* InB7N8 in Pmm2, orthorhombic: PBE+D3(BJ) unit cell volume (16 atoms) 164.9 Å³
* HfS2 in P63/mmc, hexagonal: rev-vdW-DF2 unit-cell volume 131.8 Å³, number of formula units Z 2
* R8 Si in R-3: DFT-LDA unit cell volume (hexagonal axes) 418.2 Å³, number of atoms in the cell 24
* graphite (C) in P63/mmc, hexagonal: DFT-LDA unit cell volume 34.64 Å³, number of atoms in the cell 4
* Ag8CrO6 in P63cm, hexagonal: PBE+U unit cell volume (Z = 2) 464.1 Å³
* diamond cubic Sn: vdW-DF-cx unit cell volume (8 atoms) 282.3 Å³
* TaCu2Al in P4/mmm, tetragonal: r²SCAN volume of the unit cell (4 atoms) 54.96 Å³
* wurtzite CdS: GGA-PBE volume of the conventional unit cell 104.4 Å³, number of formula units Z 2
* K2ThBr4Cl2 in C2/m, monoclinic: r²SCAN+rVV10 unit-cell volume (18 atoms) 613.8 Å³
* GeSiO4 in P21212, orthorhombic: rigid-ion Morse (force field) conventional cell volume 106.3 Å³, number of formula units Z 2
* Ti2W3C2N3 in P3m1: r²SCAN unit cell volume (Z = 1) 101.8 Å³
* Rb2Ba4Si2O9 in I4/m: r²SCAN unit-cell volume (34 atoms) 608.3 Å³, volume per atom 17.89 Å³
* Ti2TaCo3 in Cm, monoclinic: GGA-PBEsol volume of the conventional unit cell (Z = 4) 315.2 Å³
* GeSiCSn in P3m1, trigonal: GGA-PBEsol conventional cell volume (Z = 2) 141.9 Å³
* InAlSe3 in Cmc21: r²SCAN+D3(BJ) unit-cell volume 512.0 Å³, number of atoms in the cell 20, volume per atom 25.60 Å³
* TaNbCN in P3m1, trigonal: GGA-PBEsol unit-cell volume (4 atoms) 42.64 Å³, volume per atom 10.66 Å³